Simulation summary

Cd2SeTe (space group Cm)
functional: bond-order (force field)
conventional cell volume: 734.8 Å³
number of formula units Z: 6
volume per atom: 30.62 Å³

Rb2CaMgAs2 (space group P-4m2)
functional: r2SCAN meta-GGA
unit cell volume (Z = 1): 190.5 Å³
volume per atom: 31.75 Å³

AuLi2Ge (space group F-43m)
functional: CHGNet 0.3.0 (machine-learned potential)
cell volume V: 245.6 Å³
number of formula units Z: 4

InAl5As3Bi3 (space group P3m1)
functional: SevenNet-l3i5 (machine-learned potential)
cell volume V (12 atoms): 355.3 Å³

Ir3Ge (space group I4/mcm)
functional: DFT (PBEsol)
volume of the conventional unit cell (16 atoms): 226.0 Å³

Nb2CrMn (space group Fm-3m)
functional: HSE06 hybrid DFT
unit cell volume (16 atoms): 228.3 Å³

Np3NiO10 (space group P-1)
functional: r2SCAN meta-GGA
unit cell volume: 195.9 Å³
number of atoms in the cell: 14

Cr3C2 (space group Pnma)
functional: DFT-LDA
cell volume (20 atoms): 166.2 Å³

MoSnBaO6 (space group P-1)
functional: r2SCAN meta-GGA
cell volume (Z = 6): 818.6 Å³
volume per atom: 15.16 Å³

ZnSi2O5 (space group Cmcm)
functional: SevenNet-l3i5 (machine-learned potential)
volume of the unit cell: 316.4 Å³
number of atoms in the cell: 32
volume per atom: 9.888 Å³

AlGa2N2P (space group P3m1)
functional: PET-OMAD-S (machine-learned potential)
cell volume (6 atoms): 81.94 Å³
volume per atom: 13.66 Å³

cesium selenide (space group Fm-3m)
functional: DFT (PBEsol)
conventional cell volume: 572.3 Å³
number of atoms in the cell: 12

cobalt trifluoride (space group Immm)
functional: r2SCAN+U
unit cell volume (Z = 8): 403.5 Å³
volume per atom: 12.61 Å³

AlHgAgSe3 (space group C2221)
functional: r2SCAN+D4
volume of the conventional unit cell: 608.6 Å³
number of atoms in the cell: 24

L12 SnPd3 (space group Pm-3m)
functional: HSE06 hybrid DFT
volume of the unit cell (Z = 1): 64.05 Å³

PtSeTe (space group P3m1)
functional: PET-MAD-S 1.6 (machine-learned potential)
remark: doubtful: it relaxed to a cell whose proportions differ from the given one's by over 8%
volume of the unit cell: 72.68 Å³
number of atoms in the cell: 3

Ga2Al3N5 (space group I4/mmm)
functional: HSE06 hybrid DFT
volume of the unit cell: 173.7 Å³
number of formula units Z: 2
volume per atom: 8.683 Å³

In5Sb3As2 (space group I-4m2)
functional: DFT (PBE)
unit cell volume: 674.2 Å³
number of atoms in the cell: 20
volume per atom: 33.71 Å³

La2C2Sb (space group C2/m)
functional: r2SCAN meta-GGA
unit cell volume (10 atoms): 242.2 Å³
volume per atom: 24.22 Å³

PbLiBr3 (space group R3c)
functional: r2SCAN+rVV10
volume of the conventional unit cell (hexagonal axes, Z = 6): 859.5 Å³
volume per atom: 28.65 Å³

HgZn2SSe2 (space group P3m1)
functional: MS-B86bl
unit cell volume (6 atoms): 145.3 Å³

Th2NAsO (space group P3m1)
functional: MACE-MPA-0+D3(BJ) (machine-learned potential)
cell volume V: 97.67 Å³
number of atoms in the cell: 5
volume per atom: 19.53 Å³

PdNb2Ti3 (space group P4/mmm)
functional: DFT (PBEsol)
volume of the conventional unit cell (Z = 1): 97.36 Å³

Mo9TiHf2 (space group Immm)
functional: r2SCAN+SOC
volume of the unit cell (24 atoms): 392.9 Å³